[r²SCAN+rVV10] cubic NaCl(100) on tetragonal TmOI(001), lattice match 2: ideal work of separation (W_sep) = 0.175 J/m², shortest interatomic distance across the interface = 3.69 Å, interfacial dipole energy = 0.0677 eV
[r²SCAN+rVV10] hexagonal Zr₃Al₃C₅(0001) on orthorhombic KNbO₃(100) (remark: this method failed a lab check: work of separation): ideal work of separation (W_sep) = 0.93 J/m²
[r²SCAN+rVV10] chalcopyrite MgGeAs₂(110) on rhombohedral Ba₂NF(011̄2): ideal work of separation (W_sep) = 0.59 J/m², shortest interatomic distance across the interface = 3.31 Å
[r²SCAN+rVV10] cubic CoGa(110) on cubic BN(110) (remark: this method failed a lab check: work of separation): ideal work of separation (W_sep) = 1.46 J/m²
[r²SCAN+rVV10] orthorhombic TiSi(001) on tetragonal Sr₃SiO₅(101) (remark: this method failed a lab check: work of separation): ideal work of separation (W_sep) = 1.65 J/m²
[r²SCAN+rVV10] TiN(001) bonded to LaInO₃(001) (remark: this method failed its lab check): separation work = 1.97 J/m², adhesion work (no more than twice the surface energy of the metal) = 1.97 J/m²
[r²SCAN+rVV10] fcc Au(110) on orthorhombic PbBi₂S₄(001) (remark: this method failed a lab check: work of separation): ideal work of separation (W_sep) = 1.07 J/m²
[r²SCAN+rVV10] AlB2-type YSi₂(101̄1) on orthorhombic GeAsSe(001) (remark: this method failed a lab check: work of separation): ideal work of separation (W_sep) = 0.352 J/m²
[r²SCAN+rVV10] I-4 Ni3P(110) on P42/mnm MgSb2O6(100) (remark: this method failed a lab check: work of separation): ideal work of separation (W_sep) = 1.25 J/m²
[r²SCAN+rVV10] cubic ThN(100) on cubic AlAs(100) (remark: this method failed a lab check: work of separation): ideal work of separation (W_sep) = 1.74 J/m²
[r²SCAN+rVV10] F-43m AlSb(110) on I4/mmm XeF2(101): ideal work of separation (W_sep) = 2.48 J/m², shortest interatomic distance across the interface = 1.65 Å, interfacial dipole energy = -1.10 eV
[r²SCAN+rVV10] Pnma PbBr2(001) on P4mm BaTiO3(100): ideal work of separation (W_sep) = 0.636 J/m², shortest interatomic distance across the interface = 2.48 Å, interfacial dipole energy = 0.126 eV